DFT results

r²SCAN+U predicts that Mn2OF3 [Pnma] has a critical temperature for antiferromagnetic order of 58 K, a mean-field ordering temperature of 210 K and a Weiss constant θ of 90 K.
r²SCAN+rVV10 gives Na₂CdIrCl₈ [P2/m, no. 10] a critical temperature for antiferromagnetic order of 9.9 K, a mean-field ordering temperature of 36 K, a Weiss constant θ of -28 K, a bandwidth of spin-wave excitations of 21 meV and a maximum spin wave speed c_max of 17 km s⁻¹.
r²SCAN+U predicts that BaCuO2 [C2/m] has a critical temperature for antiferromagnetic order of 5.9 K, a mean-field ordering temperature of 8.4 K, a Weiss constant θ of -13 K, a bandwidth of spin-wave excitations of 5.6 meV, a maximum spin wave speed c_max of 3.5 km s⁻¹ and a magnon velocity (minimum) of 0.96 km s⁻¹.
r²SCAN gives Rb2BaOs2O7 [I4/mmm] a critical temperature for antiferromagnetic order of 457 K, a mean-field ordering temperature of 771 K, a Weiss constant θ of -628 K, a bandwidth of spin-wave excitations of 187 meV and a maximum spin wave speed c_max of 69 km s⁻¹.
r²SCAN predicts that Mg₁₄NiCoO₁₆ [Pmmm, no. 47] has a critical temperature for antiferromagnetic order of 180 K, a mean-field ordering temperature of 401 K, a Weiss constant θ of -355 K, a bandwidth of spin-wave excitations of 124 meV and a maximum spin wave speed c_max of 37 km s⁻¹.
r²SCAN gives V₄Mo₃Mn [P4/mmm, no. 123] a critical temperature for antiferromagnetic order of 1200 K, a mean-field ordering temperature of 2150 K, a Weiss constant θ of -2850 K, a bandwidth of spin-wave excitations of 836 meV, a maximum spin wave speed c_max of 130 km s⁻¹ and a magnon velocity (minimum) of 57 km s⁻¹.
r²SCAN predicts that MnGa2SeS3 [P1] has a critical temperature for antiferromagnetic order of 14 K, a mean-field ordering temperature of 21 K, a Weiss constant θ of -38 K, a bandwidth of spin-wave excitations of 3.1 meV, a maximum spin wave speed c_max of 2.3 km s⁻¹ and a magnon velocity (minimum) of 0.41 km s⁻¹.
r²SCAN+rVV10 predicts that CrPSe₃S [C2/m, no. 12] has a critical temperature for antiferromagnetic order of 68 K, a mean-field ordering temperature of 165 K, a Weiss constant θ of 165 K and a bandwidth of spin-wave excitations of 60 meV.
r²SCAN gives AgBiVO5 [P-1] a critical temperature for antiferromagnetic order of 11 K, a mean-field ordering temperature of 159 K, a Weiss constant θ of -147 K, a bandwidth of spin-wave excitations of 48 meV, a maximum spin wave speed c_max of 28 km s⁻¹ and a magnon velocity (minimum) of 6.1 km s⁻¹.
r²SCAN+rVV10 gives Li₂CaIrCl₈ [P1̄, no. 2] a critical temperature for antiferromagnetic order of 14 K, a mean-field ordering temperature of 33 K, a Weiss constant θ of -20 K, a bandwidth of spin-wave excitations of 20 meV, a maximum spin wave speed c_max of 13 km s⁻¹ and a magnon velocity (minimum) of 1.1 km s⁻¹.
r²SCAN+U gives Ca2MnTiO6 [P21/c] a critical temperature for antiferromagnetic order of 9.5 K, a mean-field ordering temperature of 21 K, a Weiss constant θ of -58 K, a bandwidth of spin-wave excitations of 6.9 meV and a maximum spin wave speed c_max of 3.9 km s⁻¹.
r²SCAN+U predicts that NaNiHP₂O₇ [P1̄, no. 2] has a critical temperature for antiferromagnetic order of 11 K, a mean-field ordering temperature of 16 K, a Weiss constant θ of -8.5 K, a bandwidth of spin-wave excitations of 5.0 meV, a maximum spin wave speed c_max of 2.2 km s⁻¹ and a magnon velocity (minimum) of 0.97 km s⁻¹.